Task: estimate the r2SCAN+rVV10 result for C$_{10}$H$_{8}$Hg$_{2}$N$_{6}$S$_{4}$ (C2/c).
Answer: exfoliation energy (E$_{exf}$) 11.2 meV/Å^2, exfoliation energy E$_{exf}$ 23 meV/atom and IE (monolayer) 6.39 eV

Task: estimate the DFT (r2SCAN) result for a-B$_{14}$Co$_{7}$Fe$_{79}$ (remark: a learned potential made the glass; some cells are partly ordered).
Answer: harmonic specific heat at 100 K 0.236 J/g·K, harmonic specific heat at 150 K 0.332 J/g·K, harmonic specific heat at 200 K 0.388 J/g·K, harmonic specific heat at 250 K 0.421 J/g·K, harmonic specific heat at room temperature 0.442 J/g·K and harmonic specific heat at 400 K 0.467 J/g·K

Task: estimate the PET-MAD-S 1.6 (machine-learned potential) result for HgGa4P4Te (R3m).
Answer: frequency of the lowest Γ-point optical mode (negative values denote imaginary frequencies) 18.33 cm^-1

Task: estimate the hybrid DFT (HSE06) result for HfCr$_{3}$C$_{2}$N$_{2}$ (R$\bar{3}$m) (remark: not the ground state).
Answer: net spin moment 0.99 μ_B/atom